Formula; Space group; Theory; Remark; Result
WRuCo2; I-4m2; PET-OMat-S (machine-learned potential); without LO-TO splitting; highest Γ-point phonon frequency 216 cm-1
V4AuInC2; P-6m2; r2SCAN; -; "average volume of vanadium atoms by Bader partitioning 9.5 Å^3; average volume of gold atoms by Bader partitioning 21.0 Å^3; average volume of indium atoms by Bader partitioning 21.2 Å^3; average volume of carbon atoms by Bader partitioning 10.9 Å^3"